Simulation summary

Formula  Symmetry  Method  Result
BiCd₂Li₂P  #160  DFT-LDA  volume of the conventional unit cell (hexagonal axes, Z = 3) 388.4 Å³; volume per atom 21.58 Å³
Ca₃CdF₈  #221  r2SCAN meta-GGA  volume of the conventional unit cell (12 atoms) 159.9 Å³
FeSb₄Zn  #14  DFT (PBE)  volume of the unit cell (Z = 4) 741.6 Å³
Ba₂LaO₆Ru  #12  r2SCAN meta-GGA  cell volume 313.6 Å³; number of atoms in the cell 20; volume per atom 15.68 Å³
AgHgN  P-6m2  DFT (PBEsol)  conventional cell volume (3 atoms) 55.26 Å³
Co₂IrW  #63  PET-OMat-S (machine-learned potential)  volume of the conventional unit cell (Z = 4) 203.1 Å³
GeO₈Si₃  #5  rigid-ion Morse (force field)  unit cell volume 347.7 Å³; number of atoms in the cell 24; volume per atom 14.49 Å³
Cu6SnO8  Fm-3m  r2SCAN+D3(BJ)  volume of the conventional unit cell 759.4 Å³; number of atoms in the cell 60